Computed values

With DFT-PBEsol, we obtain for cubic perovskite O$_{3}$SrTi (remark: doubtful: two programs disagree under PBEsol) a lowest zone-center optical phonon frequency (negative if imaginary) of -74.46 1/cm.
With DFT-r2SCAN, we obtain for AlGaSc$_{6}$Si$_{4}$ in C2/m, #12 ((001)-plane biaxial strain: -0.8%) a lowest zone-center optical phonon frequency (negative if imaginary) of 100.7 1/cm.
With PET-OMat-S (machine-learned potential), we obtain for Ge$_{3}$Si$_{4}$Sn$_{3}$ in R3m, #160 a lowest zone-center optical phonon frequency (negative if imaginary) of 35.28 1/cm.
Calculations on Cs$_{3}$Li$_{3}$P$_{2}$ in R$\bar{3}$m, #166 (keeping the Cs$_{3}$Li$_{3}$As$_{2}$ lattice) with DFT-PBEsol yield a lowest zone-center optical phonon frequency (negative if imaginary) of 31.29 1/cm.
With PET-OMAD-S (machine-learned potential), we obtain for Al$_{2}$NP in Pmc2$_{1}$, #26 a lowest zone-center optical phonon frequency (negative if imaginary) of 121.4 1/cm, an average lattice thermal conductivity at room temperature of 46.55 W/m·K and a mean κ$_{lat}$ of the monoisotopic crystal at room temperature of 46.56 W/m·K.
With SevenNet-0 (machine-learned potential), we obtain for InGeSbTe3 in P3m1 a lowest zone-center optical phonon frequency (negative if imaginary) of 31.56 1/cm.
Calculations on Br$_{2}$Li$_{5}$N in Immm, #71 (shear strain of +2.25% between the [010] and [100] directions) with DFT-PBEsol yield a lowest zone-center optical phonon frequency (negative if imaginary) of 79.27 1/cm.
Calculations on GaInSe$_{2}$ in R3m, #160 with r2SCAN+D3(BJ) yield a lowest zone-center optical phonon frequency (negative if imaginary) of 17.82 1/cm.
Calculations on GeIn$_{2}$STe$_{2}$ in P3m1, #156 with SevenNet-0 (machine-learned potential) yield a lowest zone-center optical phonon frequency (negative if imaginary) of 29.24 1/cm.
With HISS, we obtain for AgBaCuSr in F$\bar{4}$3m, #216 a lowest zone-center optical phonon frequency (negative if imaginary) of 51.66 1/cm.
Calculations on WZr$_{5}$ in C2/m, #12 with MACE-MPA-0 (machine-learned potential) yield a lowest zone-center optical phonon frequency (negative if imaginary) of 54.52 1/cm.
Calculations on Cd$_{2}$HgS$_{3}$ in P6$_{3}$mc, #186 with PET-OMat-S (machine-learned potential) yield a lowest zone-center optical phonon frequency (negative if imaginary) of 20.09 1/cm.
Calculations on Se$_{2}$Te$_{3}$Zn$_{5}$ in R3m, #160 with Stillinger-Weber (force field) yield a lowest zone-center optical phonon frequency (negative if imaginary) of 35.50 1/cm.
With DFT-r2SCAN, we obtain for Sc6N3S2O in C2/m a lowest zone-center optical phonon frequency (negative if imaginary) of 138.9 1/cm.
With DFT-HSE06, we obtain for BHfSTi in P6$_{3}$mc, #186 a lowest zone-center optical phonon frequency (negative if imaginary) of 86.95 1/cm.
Calculations on TiSi in Cmmm (+1.5% uniaxial strain along [001]) with SG4 yield a lowest zone-center optical phonon frequency (negative if imaginary) of 151.6 1/cm.
With DFT-PBEsol, we obtain for AsCa$_{2}$NaO in P4/mmm, #123 a lowest zone-center optical phonon frequency (negative if imaginary) of 101.1 1/cm.
Calculations on monoclinic In4AlGaN6 in Pm, #6 (under uniaxial strain of -1% in the [100] direction) with DFT-PBEsol yield a lowest zone-center optical phonon frequency (negative if imaginary) of 77.33 1/cm.
Calculations on HfOSc$_{2}$W in P4/mmm, #123 with DFT-PBEsol yield a lowest zone-center optical phonon frequency (negative if imaginary) of 111.6 1/cm.
Calculations on Ca6S5 in C2/m with DFT-r2SCAN yield a lowest zone-center optical phonon frequency (negative if imaginary) of 128.6 1/cm, an average lattice thermal conductivity at room temperature of 10.69 W/m·K and a mean κ$_{lat}$ of the monoisotopic crystal at room temperature of 11.10 W/m·K.
With DFT-PBEsol, we obtain for AuGaMg$_{2}$Se$_{4}$ in I$\bar{4}$2m, #121 (at 8 gigapascals) a lowest zone-center optical phonon frequency (negative if imaginary) of -40.69 1/cm.
Calculations on NbSbTi in I4/mmm, #139 with DFT-HSE06 yield a lowest zone-center optical phonon frequency (negative if imaginary) of 95.63 1/cm.
Calculations on BiCsF$_{6}$Zn in P312, #149 with PET-MAD-S 1.6 (machine-learned potential) yield a lowest zone-center optical phonon frequency (negative if imaginary) of -52.49 1/cm.
With DFT-r2SCAN, we obtain for cassiterite (O$_{2}$Sn) ((110)-plane biaxial strain: -3%) a lowest zone-center optical phonon frequency (negative if imaginary) of 49.42 1/cm.